| crystal | symmetry | case | theory | remark | result | measured |
|---|---|---|---|---|---|---|
| Ag<sub>2</sub>MgSnTe<sub>4</sub> | I-4 | 119Sn Mössbauer spectroscopy | r2SCAN+rVV10 | - | Sn Mössbauer shift δ (w.r.t. CaSnO<sub>3</sub> or SnO<sub>2</sub>) 1.91 mm/s; Sn quadrupole splitting 0.02 mm/s; principal EFG component V<sub>zz</sub> at the Sn site -0.27 ×10²¹ V/m²; electric field gradient asymmetry η at the tin nucleus 0.00 | - |
| CoNi2Pt | P4/mmm | - | r²SCAN | - | bare conduction-electron plasma energy E<sub>p</sub> 6.57 eV; minimum unscreened plasma energy over polarizations 6.51 eV; LSPR quality factor −ε′/ε″ (λ = 633 nm) 0.34; solar absorptance at zero transmittance 31 %; T<sub>lum</sub> (film thickness 10 nm) 15 %; width of the hyperbolic frequency range 0.00 eV | - |
| sylvanite (AgAuTe<sub>4</sub>) | - | - | revPBE | - | c<sub>33</sub> 55.5 GPa; c<sub>44</sub> 11.1 GPa; c<sub>66</sub> 14.9 GPa | - |
| Cr<sub>5</sub>Ge<sub>3</sub> | I4/mcm | - | HSE06+D3 | - | μ<sub>spin</sub>(Cr) 3.43 μB | - |
| Hf<sub>6</sub>AuSn | Pm-3 | 197Au Mössbauer spectroscopy | r²SCAN | - | Au quadrupole splitting 0.00 mm/s | - |
| ε-Au<sub>3</sub>In | - | (001) biaxial strain, ε = +0.75% | r²SCAN | - | lowest q = 0 optical phonon frequency ν<sub>opt</sub> (minus sign if imaginary) 42.62 cm-1 | - |
| fcc Ni(111) with a 3C-Ag(111) overlayer | - | - | r2SCAN+rVV10 | - | separation work 2.82 J/m^2; shortest interatomic distance across the interface 2.50 angstrom; contact potential difference -0.422 eV | - |
| Fe2Rh3Pt4 | C2/m | - | r²SCAN | - | DOS at E<sub>F</sub> 0.89 per eV per atom | - |
| Cu8Zn2Ga | Immm | - | r²SCAN | - | bare conduction-electron plasma energy E<sub>p</sub> 7.76 eV; minimum unscreened plasma energy over polarizations 7.35 eV; lowest plasmon energy ħω_pl 11.51 eV; LSPR quality factor −ε′/ε″ (λ = 633 nm) 3.0; solar absorptance at zero transmittance 18 %; T<sub>lum</sub> (film thickness 10 nm) 46 % | - |
| MgPdPtAu | Pmmm | - | r²SCAN | - | absolute value of the nuclear quadrupole coupling constant of palladium 61.4 MHz; Pd NQR frequency ν<sub>NQR</sub> (highest line) 17.9 MHz | - |
| GaF3 | Fd-3m | - | r²SCAN | - | mean Bader atomic volume of gallium 6.4 Å3; mean Bader atomic volume of fluorine 14.2 Å3 | - |
| ThCoBi | F-43m | - | r²SCAN | - | net magnetic moment μ 0.0 μB/atom | - |
| Rb2CeBiSe4 | P2/m | - | r2SCAN+rVV10 shifted to the HSE06 gap | - | n (λ = 589 nm, E nearly ⊥ ab) 2.29; RI at 589 nm (vibration direction 3° from a) 2.47; b-axis refractive index at 589 nm 2.51 | - |
| Ba5InTe6 | C2/m | - | HSE06 | - | calculated minimum direct band gap 0.54 eV; bandgap calculated with spin–orbit coupling (SOC) 0.46 eV | - |
| Fe<sub>2</sub>AlGe | Fm-3m | - | r²SCAN | The state that began with all its spins parallel has moments of quite other sizes, and lies 15 meV per spin above this order in r2SCAN, which is far less than in the model. So its spins don't follow the model, and none of these values can be relied on | average spin moment m<sub>s</sub> per Fe site including the moments it induces 0.99 μB | - |
| Ti<sub>2</sub>BiAs | R-3m | lattice parameters set to Zr<sub>2</sub>BiAs values | PBEsol+DMFT | - | maximum dynamically screened moment of a d shell in the paramagnetic state 0.261 μB; largest instantaneous d-electron local moment 1.685 μB; quasiparticle mass renormalization 1.313 | - |
| Nb<sub>3</sub>N<sub>2</sub> | R-3c | - | PET-MAD-S 1.6 (machine-learned potential) | without LO-TO splitting | highest phonon wavenumber at q = 0 (without LO–TO splitting) 591 cm-1 | - |
| C<sub>22</sub>H<sub>26</sub>O<sub>4</sub> | P-1 | - | r2SCAN+rVV10 | - | m<sub>h</sub>* (14° from a) 3.3 m₀; hole effective mass at 18° from the normal to the ac plane 30 m₀ | - |
| cubic nickel(II) oxide | - | - | B3LYP | - | ΔE<sub>f</sub> -1.4 eV atom⁻¹ | formation enthalpy -240 kJ/mol, or -1.24 eV/atom (cubic, 298 K) |
| HgBeSe<sub>2</sub> | I-42d | - | r²SCAN | - | Froehlich coupling parameter of the electron polaron 0.700; electron polaron binding energy E<sub>p</sub> 13 meV; polaron mass for electrons 0.16 m₀; Fröhlich α (holes) 1.20; binding energy of the hole polaron 23 meV | - |
| CaLaMg<sub>10</sub> | Pmmm | - | r²SCAN | - | principal EFG component V<sub>zz</sub> at the Ca site 0.98 ×10²¹ V/m²; electric field gradient asymmetry η at the calcium nucleus 0.29; absolute value of the nuclear quadrupole coupling constant of calcium 0.966 MHz; Ca NQR frequency ν<sub>NQR</sub> (highest line) 0.205 MHz; principal EFG component V<sub>zz</sub> at the La site 1.50 ×10²¹ V/m²; electric field gradient asymmetry η at the lanthanum nucleus 0.42 | - |
| NiFe<sub>2</sub>(PO<sub>4</sub>)<sub>2</sub> | P2<sub>1</sub>/c | - | r2SCAN+U | - | average spin moment m<sub>s</sub> per Ni site including the moments it induces 2 μB; average spin moment m<sub>s</sub> per Fe site including the moments it induces 4 μB | - |
| RbAlSe<sub>2</sub> | C2/c | - | PET-MAD-S 1.6+D3(BJ) (machine-learned potential) | - | bulk modulus B 18 GPa | - |
| monoclinic FeRuTe2Se2 | Pm, #6 | - | r2SCAN+rVV10 | - | volume per atom 20 A^3/atom | - |